Simulation summary

| Formula | Symmetry | Functional | Unit-cell volume (hexagonal axes) [Å³] | Number of atoms in the cell | Volume per atom [Å³] |
|---|---|---|---|---|---|
| ScAsO3 | R3m | PBEsol0+SOC | 211.9 | 15 | 14.12 |